First-principles data

With HSE06 hybrid DFT, we obtain for LiPaVO5 in C2/c a size of the largest magnetic moment inside any vanadium atomic sphere of 0.71 μ_B. With HSE06 hybrid DFT, we obtain for C₇H₁₀O₅ in P2₁, No. 4 a calculated direct band gap of 5.97 eV and a calculated E_g (with SOC) of 5.96 eV.